First-principles data

Compound, Symmetry, Functional, Result
Mg3P2, Ia-3, r²SCAN, conventional cell volume 1732 Å³; number of formula units Z 16; volume per atom 21.65 Å³
VRh₂Ga, P4/mmm, PET-MAD-S 1.6 (machine-learned potential), conventional cell volume 54.28 Å³; number of atoms in the cell 4; volume per atom 13.57 Å³
Nb₃Ru, Cmcm, GGA-PBEsol, conventional cell volume 260.5 Å³; number of atoms in the cell 16
AlNi, C2/m, MACE-MPA-0 (machine-learned potential), conventional cell volume 260.9 Å³; number of formula units Z 10; volume per atom 13.04 Å³